* rhombohedral Ba3LaCrO6 (No. 167): PBE+U unit cell volume (hexagonal axes, 66 atoms) 1129 Å³
* hexagonal LuMn6AlGe5 (No. 187): r2SCAN unit cell volume (13 atoms) 195.4 Å³
* L10 FeNi: r2SCAN unit cell volume (2 atoms) 22.32 Å³, volume per atom 11.16 Å³
* tetragonal La2Sc2Ga2O (No. 139): r2SCAN unit cell volume (Z = 2) 315.4 Å³
* orthorhombic Pb3S2Te (No. 65): r²SCAN+rVV10 unit cell volume (24 atoms) 698.2 Å³, volume per atom 29.09 Å³
* FeOF (Pnma): r²SCAN+U unit cell volume (Z = 8) 275.5 Å³
* NaInGeS4 (I-4): PBEsol+D3 unit cell volume (Z = 2) 348.9 Å³
* monoclinic dithallium tritelluride (Tl2Te3) (No. 9): r2SCAN unit cell volume (Z = 4) 731.8 Å³